## CaZn4S5 in I-4m2, on the lattice of CaZn4Se5
DFT (PBEsol) results
lowest optical-branch frequency at the BZ center (negative for an imaginary mode): 48.27 cm⁻¹
one-third of the trace of the high-frequency dielectric tensor: 5.724
direction-averaged n(0): 2.393
optical birefringence (extraordinary minus ordinary): -0.022

## BaCaO2 in P4/mmm
vdW-DF-cx results
lowest optical-branch frequency at the BZ center (negative for an imaginary mode): -208.2 cm⁻¹

## Pt5Au in P4/mmm, at 10 GPa
DFT (r2SCAN) results
lowest optical-branch frequency at the BZ center (negative for an imaginary mode): 50.49 cm⁻¹

## VTiSiC3 in P3m1, #156, +2.4% shear strain between [11-20] and [1-100]
PET-OMAD-S (machine-learned potential) results
lowest optical-branch frequency at the BZ center (negative for an imaginary mode): 114.4 cm⁻¹